Computed values

According to PET-OMat-S (machine-learned potential), Cu3Au-type PtNi3 ((001) plane strained biaxially by +1.5%, remaining dimensions unchanged) has an E(ε) − E(0) of 7.614 meV atom⁻¹ and an average of the two in-plane principal stresses (tension taken as positive) of 6.578 GPa.